Simulation summary

At the r2SCAN+U level, CoFeAlO4 (P4_122) shows a gap slope with pressure of -12.8 meV/GPa, a theoretical gap slope with log volume of 2.52 eV, a theoretical least direct gap slope with log volume of 1.39 eV, a log moment slope with log volume of 0.13 and a hydrostatic bulk modulus of 197 GPa.
At the DFT (r2SCAN) level, NiRuIrPt (P4mm) shows a magnetisation of 0.14 T and a spin polarisation at Fermi level of -30 %.